DFT results

compound  space group  case  functional  remark  γ_surf [J m-2]
Ca3La2Zr3S12  P-62m  (0001) surface  r2SCAN meta-GGA  -  0.87
RhSe2Cl7  P21/c  (021) surface  r²SCAN+rVV10  -  0.14
Sb1 Te6 Tl9  I4  (100) surface plane  r²SCAN+rVV10  perhaps lowered by a distortion  0.35
Al3 Ga2 P5  C2  (100) surface plane, 4.3 Å thin film  HSE06 hybrid DFT  -  1.19
titanium trialuminide  I4/mmm  (116) surface plane  r2SCAN meta-GGA  -  1.67
KInSbH  R3m  (11-20) surface, 13.6 Å film  PET-OMat-S+D3(BJ) (machine-learned potential)  -  0.46
Nb3CN2  P-62m  (10-10) surface, 8.9 Å film  DFT (PBEsol)  -  2.96
BaAg2MgV2O8  P-3  (0001) surface, ending in half a plane of Ba over O  r2SCAN meta-GGA  -  0.65
Ga4 Ni3 Rh1  P4/mmm  (104) surface plane, NM calculation  DFT (PBEsol)  -  1.29
lithium dysprosium tetraphosphate  C2/c  (001) surface plane, terminated by half a plane of O over O, half a plane of O and P  r2SCAN meta-GGA  -  0.80
Ga4 Nb2 Ti1  I4/mmm  (101) surface plane, 4.2 Å thin film  r²SCAN+SOC  doubtful: it includes the strain energy of another functional's geometry  1.51
Cl1 Cu3 S3 Te1  R3m  (11-20) surface plane  r2SCAN meta-GGA  -  0.41